Hf$_3$In$_2$Ga (#107) by DFT-r2SCAN → unit-cell volume (84 atoms) 1749 Å³, volume per atom 20.82 Å³
ZrMo2O8 (P213) by r2SCAN+U → unit cell volume 777.9 Å³, number of formula units Z 4
W$_3$Mo$_2$Se$_6$Cl$_6$ (#157) by r2SCAN+rVV10 → cell volume V 366.4 Å³, number of atoms in the cell 17, volume per atom 21.55 Å³
InTeS (P21/c) by PET-OMAD-S (machine-learned potential) (remark: doubtful: it relaxed to a cell whose proportions differ from the given one's by over 8%) → cell volume 319.6 Å³, number of formula units Z 4
MnRuRhGa (#160) by DFT-PBEsol → cell volume V (hexagonal axes, Z = 3) 157.5 Å³
MgTi$_3$ON$_3$ (#123) by DFT-r2SCAN → unit cell volume (Z = 1) 76.16 Å³
NiTcO$_3$ (#161) by r2SCAN+U → unit cell volume (hexagonal axes) 313.2 Å³, number of formula units Z 6, volume per atom 10.44 Å³
CaB$_2$O$_4$ (#66) by r2SCAN+D3(BJ) → cell volume 265.7 Å³, number of atoms in the cell 28
ZrW$_2$CrN$_2$ (#99) by DFT-PBEsol → unit cell volume (Z = 1) 70.71 Å³
InB4NP4 (R3m) by HISS → cell volume (hexagonal axes) 374.3 Å³, number of atoms in the cell 30
Ho$_2$RhCoNi$_2$ (#62) by DFT-PBE → conventional cell volume (Z = 4) 401.8 Å³
Na2TiMoO6 (P4/mmm) by WC → unit cell volume (Z = 1) 114.8 Å³